crystal, space group, case, theory, remark, result
Al₄ThC₄, I4/m, holes, HSE06 with spin–orbit coupling, -, peak τ-scaled power factor σS²/τ at 300 K under the constraint abs(S) ≥ 100 μV K⁻¹ 9.8 ×10¹⁰ W/(m K² s)
HgAg₂SiS₄, Pmn2₁, holes, HSE06 with spin–orbit coupling, -, max. power factor/τ (T = 300 K) 6.1 ×10¹⁰ W/(m K² s); max. power factor/τ (T = 600 K) 17 ×10¹⁰ W/(m K² s); max. power factor/τ (T = 900 K) 27 ×10¹⁰ W/(m K² s)
InYTeO₆, P3̄1c, electrons, r²SCAN with spin–orbit coupling, -, max. power factor/τ (T = 300 K) 2.7 ×10¹⁰ W/(m K² s); max. power factor/τ (T = 600 K) 7.1 ×10¹⁰ W/(m K² s); max. power factor/τ (T = 900 K) 13 ×10¹⁰ W/(m K² s)
AgIn5S8, F-43m, electrons, r²SCAN with spin–orbit coupling, "The undoped crystal's own electrons and holes change the coefficient by 10 μV/K or more up to 10¹⁸ per cm³ at 600 K and up to 10¹⁹ at 900 K, and the second set's often at heavier doping and lower temperature too. Those values hang on the gap, and on giving electrons and holes the same relaxation time. r2SCAN usually makes a gap too narrow. HSE06 gives these bands a gap of 0.95 eV", max. power factor/τ (T = 300 K) 1.4 ×10¹⁰ W/(m K² s); max. power factor/τ (T = 600 K) 3.8 ×10¹⁰ W/(m K² s); max. power factor/τ (T = 900 K) 6.8 ×10¹⁰ W/(m K² s)
GaSc₃O₆, Cmc2₁, electrons, r²SCAN with spin–orbit coupling, -, max. power factor/τ (T = 300 K) 23 ×10¹⁰ W/(m K² s); max. power factor/τ (T = 600 K) 29 ×10¹⁰ W/(m K² s); max. power factor/τ (T = 900 K) 30 ×10¹⁰ W/(m K² s)
Sr₄AsNTe, Cmcm, electrons, HSE06 with spin–orbit coupling, -, max. power factor/τ (T = 300 K) 2.7 ×10¹⁰ W/(m K² s); max. power factor/τ (T = 600 K) 7.4 ×10¹⁰ W/(m K² s); max. power factor/τ (T = 900 K) 16 ×10¹⁰ W/(m K² s)
SrSiP₂, I4̄2d, electrons, HSE06 with spin–orbit coupling, -, max. power factor/τ (T = 300 K) 30 ×10¹⁰ W/(m K² s); max. power factor/τ (T = 600 K) 58 ×10¹⁰ W/(m K² s); max. power factor/τ (T = 900 K) 69 ×10¹⁰ W/(m K² s)
In₂CaAs₂, R3̄m, electrons, HSE06 with spin–orbit coupling, -, peak τ-scaled power factor σS²/τ at 300 K under the constraint abs(S) ≥ 100 μV K⁻¹ 1.2 ×10¹⁰ W/(m K² s); peak τ-scaled power factor σS²/τ at 600 K under the constraint abs(S) ≥ 100 μV K⁻¹ 17 ×10¹⁰ W/(m K² s)